{"compound": "monoclinic Pb8Cd2S5Te5", "space_group": "Cm, monoclinic", "method": "SevenNet-0 (machine-learned potential)", "unit-cell volume [Å³]": 1228, "number of formula units Z": 2}
{"compound": "orthorhombic Cs2CdGe3S8", "space_group": "P212121, orthorhombic", "method": "DFT-PBEsol", "volume of the unit cell (Z = 4) [Å³]": 1602, "volume per atom [Å³]": 28.61}
{"compound": "orthorhombic CsCuO", "space_group": "Cmcm, orthorhombic", "method": "MACE-MPA-0 (machine-learned potential)", "cell volume V (Z = 4) [Å³]": 316.8, "volume per atom [Å³]": 26.40}
{"compound": "ZrTi3O2S2", "space_group": "P3m1", "method": "HSE12s", "volume of the unit cell [Å³]": 100.1, "number of formula units Z": 1, "volume per atom [Å³]": 12.52}
{"compound": "monoclinic SrYAu2Zn2", "space_group": "C2/m, monoclinic", "method": "HSEsol", "volume of the unit cell [Å³]": 270.8, "number of formula units Z": 2}
{"compound": "tetragonal CaGeSn2O6", "space_group": "P4/mmm, tetragonal", "method": "DFT-r2SCAN", "unit-cell volume [Å³]": 129.9, "number of formula units Z": 1}
{"compound": "hexagonal Sc2O3", "space_group": "P6/mmm, hexagonal", "method": "LAK", "unit cell volume [Å³]": 75.76, "number of atoms in the cell": 5}
{"compound": "hexagonal SrLiSi", "space_group": "P63/mmc, hexagonal", "method": "r2SCAN+SOC", "unit cell volume (6 atoms) [Å³]": 150.3}
{"compound": "wurtzite AlP", "method": "GFN1-xTB (tight binding)", "unit cell volume [Å³]": 86.02, "number of atoms in the cell": 4}
{"compound": "InAl4GaN6", "space_group": "P3m1", "method": "DFT (LDA)", "cell volume V [Å³]": 134.1, "number of formula units Z": 1, "volume per atom [Å³]": 11.17}
{"compound": "monoclinic LiInCl4", "space_group": "P2/c, monoclinic", "method": "r2SCAN+rVV10", "volume of the unit cell [Å³]": 266.9, "number of atoms in the cell": 12}
{"compound": "BaZnGe", "space_group": "P4/nmm", "method": "SG4", "unit cell volume [Å³]": 152.3, "number of formula units Z": 2}
{"compound": "CsCl-type YCd", "method": "DFT-PBE", "cell volume V (2 atoms) [Å³]": 52.82}
{"compound": "tetragonal GeS", "space_group": "I41/acd, tetragonal", "method": "r2SCAN+rVV10", "volume of the unit cell [Å³]": 3461, "number of formula units Z": 64}
{"compound": "tetragonal Ni8Ga", "space_group": "I4/mmm, tetragonal", "method": "DFT-PBEsol", "unit cell volume (Z = 2) [Å³]": 191.3, "volume per atom [Å³]": 10.63}
{"compound": "trigonal Lu2YSc3O9", "space_group": "P3m1, trigonal", "method": "MS2", "unit-cell volume [Å³]": 179.8, "number of formula units Z": 1}
{"compound": "W", "space_group": "Fm-3m", "method": "DFT-PBEsol", "unit cell volume (4 atoms) [Å³]": 63.93, "volume per atom [Å³]": 15.98}
{"compound": "tetragonal PrSbTe", "space_group": "I4/mmm, tetragonal", "method": "DFT-PBE", "volume of the conventional unit cell [Å³]": 370.1, "number of formula units Z": 4}
{"compound": "CsAlSiS4", "space_group": "C2", "method": "r2SCAN+rVV10", "volume of the unit cell [Å³]": 462.0, "number of formula units Z": 2}
{"compound": "triclinic Sr3Mg3Sn2O", "space_group": "P1, triclinic", "method": "SevenNet-l3i5 (machine-learned potential)", "unit cell volume (9 atoms) [Å³]": 243.7}
{"compound": "rhombohedral KNa2Zn3Sb3", "space_group": "R32, rhombohedral", "method": "HSEsol", "cell volume (hexagonal axes, 27 atoms) [Å³]": 767.3, "volume per atom [Å³]": 28.42}
{"compound": "monoclinic Mg11CoMo12O48", "space_group": "C2, monoclinic", "method": "r2SCAN+U", "cell volume (Z = 2) [Å³]": 5178, "volume per atom [Å³]": 35.96}
{"compound": "orthorhombic La4Cu4As3P", "space_group": "Imm2, orthorhombic", "method": "PET-OMat-S (machine-learned potential)", "unit cell volume [Å³]": 509.5, "number of atoms in the cell": 24, "volume per atom [Å³]": 21.23}
{"compound": "hexagonal Hf2ZnN", "space_group": "P63/mmc, hexagonal", "method": "DFT-HSE06", "cell volume V [Å³]": 125.9, "number of atoms in the cell": 8, "volume per atom [Å³]": 15.74}
{"compound": "Na6SbPTe8", "space_group": "Amm2", "method": "DFT-PBE", "cell volume [Å³]": 1026, "number of formula units Z": 2, "volume per atom [Å³]": 32.06}
{"compound": "monoclinic WO2", "space_group": "P21/c, monoclinic", "method": "DFT-r2SCAN", "unit cell volume [Å³]": 119.2, "number of atoms in the cell": 12, "volume per atom [Å³]": 9.936}
{"compound": "orthorhombic Ba5Ga2", "space_group": "Ibam, orthorhombic", "method": "DFT-PBEsol", "conventional cell volume (Z = 4) [Å³]": 1090}
{"compound": "tetragonal CaMoSiN4", "space_group": "I-4, tetragonal", "method": "DFT-PBE", "volume of the conventional unit cell [Å³]": 216.3, "number of formula units Z": 2, "volume per atom [Å³]": 15.45}
{"compound": "BaSnS3", "space_group": "Imma", "method": "DFT-r2SCAN", "volume of the conventional unit cell [Å³]": 509.4, "number of atoms in the cell": 20}
{"compound": "orthorhombic BaMnF4", "space_group": "Cmc21, orthorhombic", "method": "B3LYP", "unit cell volume (Z = 4) [Å³]": 398.6}
{"compound": "hexagonal CuS", "space_group": "P63mc, hexagonal", "method": "DFT-r2SCAN", "unit cell volume [Å³]": 68.92, "number of atoms in the cell": 4}
{"compound": "tetragonal MnCo2Ga3", "space_group": "P4/mmm, tetragonal", "method": "DFT-r2SCAN", "unit cell volume [Å³]": 74.40, "number of atoms in the cell": 6}